First-principles data

According to r2SCAN, Ga1 Pt2 Zr1 (Cmcm, orthorhombic) has an interband ε2 at 0.5 eV of 15, an interband ε2 at 0.75 eV of 12, an interband ε2 at 1 eV of 18, an interband ε2 at 1.25 eV of 20, an interband ε2 at 1.5 eV of 21 and an interband ε2 at 2 eV of 23. According to HSE06 with spin–orbit coupling, holes in AgBi2S3Cl (P21/m) has a Seebeck coefficient α for a doping density of 1e+18/cm³ at 900 K of 730 uV/K, a Seebeck coefficient α for a doping density of 1e+19/cm³ at 900 K of 556 uV/K, a Seebeck coefficient α for a doping density of 1e+20/cm³ at 900 K of 358 uV/K and a Seebeck coefficient α for a doping density of 1e+21/cm³ at 900 K of 160 uV/K. According to PBEsol with spin–orbit coupling, Ti1 W3 (Immm, orthorhombic) has an EPC constant λ of 0.34, a proportion of the total e-ph coupling strength λ carried by the three lowest-lying branches of 28 %, a superconducting transition temperature of 0.00 K, an anisotropic superconducting transition temperature of 0.11 K, an electronic specific heat coefficient γ including electron-phonon enhancement of 9.8 mJ/(K² mol of formula units) and a density of states at the Fermi level for both spins of 0.78 per eV per atom. At the r2SCAN level, ε-VO(PO₄) (Cc, monoclinic) (at 600 K) shows a phononic part of the thermal conductivity for heat flow along the crystallographic a axis of 4.2 W m-1 K-1, a lattice thermal conductivity κl in the b direction of 2.0 W m-1 K-1 and a lattice part of the thermal conductivity along c of 3.7 W m-1 K-1. According to LDA+SOC, MgRhCu2 (I-4m2) (remark: doubtful: it includes the strain energy of another functional's geometry) has an enthalpy of formation of -0.13 eV atom⁻¹. According to r2SCAN, Sc1 Te1 (P6₃/mmc, hexagonal) has a ΔSC of 0.021 meV, a London length λL of 100 nm, a coherence length of 2000 nm, an electronic specific heat coefficient γ including electron-phonon enhancement of 4.4 mJ/(K² mol of formula units), a density of states at the Fermi level for both spins of 0.68 per eV per atom and a plasma frequency ωp of 2.3 eV. At the PBEsol level, Fe1 N1 Ti2 (P6₃/mmc, hexagonal) (remark: doubtful) shows an enthalpy of formation of -1.01 eV atom⁻¹. At the HSE12s level, LuGaB2O6 (R-3) shows a CBM effective mass of 0.56 mₑ. According to r2SCAN, the (10-17) facet of Na1 Sc1 Se2 (R-3m, rhombohedral) has a surface energy of 0.47 J m-2. According to PBEsol, Al1 Ga3 N3 P1 (P3m1, trigonal) has a lowest optical phonon frequency at Γ (imaginary shown as negative) of 69.22 cm^-1. According to r²SCAN+rVV10, C₆H₄Cl₃CsN₂O₃ (P2₁/m, monoclinic) has a ∂Eg/∂p of -123 meV/GPa, a computed band-gap deformation potential dE_g/d ln V of 2.30 eV, a computed rate of change of the minimum vertical gap with the natural logarithm of volume of 2.26 eV and a bulk modulus of 18.7 GPa. According to HSE06, a (100) slab of Cs2 F5 Mo1 O1 (about 10 Å thick ({110} on the underlying cubic axes), with Br for the outermost F) has a total magnetic moment per atom of 0.11 μB/atom.